[MACE-MPA-0 (machine-learned potential)] SnSiO4 in Pc, monoclinic: conventional cell volume = 195.6 Å³, number of formula units Z = 2